Simulation summary

[r2SCAN] Cu3 O11 Ta3 Ti1 (space group #20): formation energy = -2.4 eV/atom
[r2SCAN with spin–orbit coupling] Ca1 Ge3 S4 (space group #63), n-type carriers (remark: The undoped crystal's own electrons and holes change the coefficient by 10 μV/K or more up to 10¹⁸ per cm³ at 900 K, and the second set's often at heavier doping and lower temperature too. Those values hang on the gap, and on giving electrons and holes the same relaxation time. r2SCAN usually makes a gap too narrow. HSE06 gives these bands a gap of 1.10 eV): Seebeck coefficient at 300 K (doping 1e+18 per cm³) = -404 μV/K, Seebeck coefficient at 300 K (doping 1e+19 per cm³) = -217 μV/K, Seebeck coefficient at 300 K (doping 1e+20 per cm³) = -91 μV/K, Seebeck coefficient at 300 K (doping 1e+21 per cm³) = -58 μV/K
[r2SCAN] Ga1 Mn3 Ru4 (space group #47): states at the Fermi level = 0.57 per eV per atom
[HSE06 with spin–orbit coupling] GaAsP (P fraction 0.5)/In0.125Al0.125Ga0.75P heterojunction, (001) orientation, at the in-plane lattice constant of AlP: electron barrier from the first layer into the second = -0.094 eV, hole barrier from the first layer into the second = 0.383 eV, calculated first layer's gap = 1.873 eV, calculated second layer's gap = 2.162 eV
[r2SCAN+rVV10] Al1 C2 Ca1 (space group #11): calculated least direct gap = 1.15 eV
[r2SCAN] Ti3CPN (space group P-3m1): volume = 11 Å³/atom
[HSE06] Zr3TiAs4 (space group P3m1): density of states within about 0.2 eV of the Fermi level = 0.277 states/eV per atom
[r2SCAN] Ac5 O12 Pd2 (space group #12), neutral V_O, at the O-rich extreme: formation energy = 1.1 eV
[r2SCAN] Si(111) covered by RhSi, with Pt segregation: interface energy = 0.42 J/m²
[r2SCAN with HSE06 band edges] CaGa2Se4 (space group Fddd), Mg on Ga's site, site 32h at 0.08 0.3 0.25 (remark: further charges may be stable): emission width at 300 K (electron capture at charge 0) = 0.40 eV
[r2SCAN+rVV10] Ir1 Pd1 Se6 (space group #2): elastic constant (C45) = 0.0 GPa, elastic constant (C46) = -6.7 GPa, elastic constant (C56) = 0.1 GPa
[HSE06] Cu1 Ga1 Mg4 (space group #97): volume = 19 Å³/atom
[r2SCAN+U] Cr1 O5 V1 (space group #62) (remark: without LO-TO splitting): highest zone-center phonon frequency = 1023 cm-1
[r2SCAN] Sc2Zr5O13 (space group R3): electronic permittivity = 4.89, lowest optical vibration at Γ = 59 cm⁻¹, highest vibration at Γ, with the longitudinal shift = 720 cm⁻¹, mean frequency of the polar vibrations = 91 cm⁻¹
[r2SCAN] Ca1 Mn1 Rh1 Si2 (space group #119): quadrupole coupling size (Mn) = 9.39 MHz, highest NQR line (Mn) = 2.82 MHz, field gradient Vzz (Rh) = 0.85 ×10²¹ V/m², field gradient's asymmetry (Rh) = 0.00, field gradient Vzz (Si) = -1.69 ×10²¹ V/m², field gradient's asymmetry (Si) = 0.88
[r2SCAN] Na2MgZrSe4 (space group P2/m), -0.5% biaxial strain in the (010) plane: lowest optical phonon at the zone centre (negative if imaginary) = 60.59 cm⁻¹